{"formula": "Zr4Co3Ni", "sg": "Pmm2", "xc": "r²SCAN", "calculated electronic band gap [eV]": 0.00}
{"formula": "Lu3As2Bi", "sg": "P-3m1", "xc": "HISS", "calculated electronic band gap [eV]": 0.00}
{"formula": "In2GaN3", "sg": "Cm", "xc": "G0W0 with spin-orbit coupling", "calculated electronic band gap [eV]": 1.22}
{"formula": "CrMo2Nb", "sg": "F-43m", "xc": "r²SCAN", "calculated electronic band gap [eV]": 0.00}
{"formula": "SnMgAg2Se4", "sg": "I-4", "xc": "HSE06", "calculated electronic band gap [eV]": 1.31}
{"formula": "NpSm3K4S8", "sg": "R-3m", "xc": "HSE06", "remark": "4f levels left out", "calculated electronic band gap [eV]": 1.83}
{"formula": "BeSb2F12", "sg": "P1", "xc": "HSE06", "calculated electronic band gap [eV]": 6.99}
{"formula": "V2P4S13", "sg": "P-1", "xc": "HSE06", "calculated electronic band gap [eV]": 2.37}
{"formula": "PbSn4SeTe4", "sg": "I4mm", "xc": "r²SCAN", "calculated electronic band gap [eV]": 0.27}
{"formula": "MoTiGe", "sg": "Pnma", "case": "at 7.5 GPa", "xc": "LDA", "calculated electronic band gap [eV]": 0.00}
{"formula": "zinc tin phosphide", "sg": "P-4m2", "xc": "HSE06", "calculated electronic band gap [eV]": 1.33, "expt.": "ZnSnP2 (chalcopyrite, I-42d): band gap 1.45 eV"}
{"formula": "TiPu2Rb2S6", "sg": "C2/m", "xc": "HSE06", "calculated electronic band gap [eV]": 1.07}
{"formula": "cadmium cyanamide", "sg": "P6_3/mmc", "xc": "r²SCAN+D4", "calculated electronic band gap [eV]": 2.59}
{"formula": "Sn3MnCs2O8", "sg": "R3m", "xc": "HSE06", "calculated electronic band gap [eV]": 2.13}
{"formula": "PbTl2S3", "sg": "Immm", "xc": "HSE06", "calculated electronic band gap [eV]": 0.00}
{"formula": "TiCrF6", "sg": "P-1", "xc": "HSE06", "calculated electronic band gap [eV]": 2.67}